Calculated properties

crystal & symmetry & case & functional & result \\
\hline
RuPdSi$_{2}$ & P4/mmm, #123 & - & r2SCAN & DOS within ~0.2 eV of E$_{F}$ 0.400 states/eV per atom; ⟨v$_{F}$⟩ 5.544 10⁵ m/s; direction-averaged Drude plasma frequency 5.639 eV; free-carrier plasma energy in the ab plane 5.565 eV; c-axis Drude plasma frequency 5.784 eV; ρ × λ (directional average) 11.48 10⁻¹⁶ Ω m² \\
BaAgIn$_{2}$Ge & Imm2, #44 & lattice parameters set to BaMgIn$_{2}$Ge values & HSE06 & DOS within ~0.2 eV of E$_{F}$ 0.260 states/eV per atom \\
VMo5N3 & P3m1 & - & LDA & DOS within ~0.2 eV of E$_{F}$ 0.632 states/eV per atom \\
TaPt$_{2}$ & Cmcm, #63 & - & AM05 & DOS within ~0.2 eV of E$_{F}$ 0.457 states/eV per atom \\